Simulation summary

Calculations on the (0001) surface of NdRuCl (P-3m1) with r²SCAN+rVV10 yield a surface energy σ of 0.11 J/m^2.